Calculated properties

C4H4Li2O6 [C2] by r²SCAN+rVV10 -> me* at 7° from the ab-plane normal 2.1 m0, conduction-band effective mass along b 7.7 m0, electron effective mass in a direction tilted 7 degrees from the a axis 20 m0
HfSc3Zn8 [P3m1, trigonal] by MACE-MPA-0 (machine-learned potential) -> lowest zone-center optical phonon frequency (negative if imaginary) 65.89 cm^-1
AsIn4PSb2 [C2, monoclinic] by r2SCAN meta-GGA -> ρ 5.436 g/cm^3, average distance from each atom to its closest neighbor 2.651 Å
Al8NbZr3 [R3m, rhombohedral] by r2SCAN meta-GGA -> principal component of the electric field gradient at the niobium site -0.08 ×10²¹ V/m², quadrupole asymmetry parameter for niobium 0.00, magnitude of CQ(Nb) 0.624 MHz, highest-frequency Nb NQR line 0.104 MHz
Br4FeRbTl [P21, monoclinic] by r²SCAN+U+rVV10 shifted to the HSE06 gap -> refractive index nb at 589 nm 1.90, n (λ = 589 nm, E nearly ⊥ bc) 1.92, refractive index at 589 nm at 7° to the c axis 1.96
ScSe3Sn [Cmc21, orthorhombic] by HSE06 hybrid DFT -> theoretical bandgap 0.0 eV
AsCu2GaSe4 [I-42m, tetragonal] by r2SCAN meta-GGA (remark: elastically unstable) -> elastic tensor component C11 78.9 GPa, elastic tensor component C12 60.1 GPa, elastic tensor component C13 55.2 GPa, elastic tensor component C33 80.4 GPa, elastic tensor component C44 -13.1 GPa, elastic tensor component C66 0.1 GPa
In2SnTe [I-42d, tetragonal], start: r²SCAN by G0W0's levels and their symmetry (from r²SCAN, with HSE06's spin-orbit coupling) -> classification margin from one-shot GW 0.05 eV, E_inv (G0W0, negative for inverted bands) 0.05 eV